Computed values

According to DFT-r2SCAN, Hf2NiSn3 (R-3m, #166) has a unit cell volume (hexagonal axes, Z = 3) of 356.8 Å³. According to r²SCAN+rVV10, AlVAs2O6 (R3, #146) has a unit cell volume (hexagonal axes) of 384.3 Å³ and a number of formula units Z of 3. According to DFT-HSE06, BaMg2P2 (P-3m1, #164) has a cell volume V of 124.9 Å³ and a number of formula units Z of 1. According to DFT-PBE, Hf2Au (I4/mmm, #139) has a unit cell volume (6 atoms) of 123.9 Å³.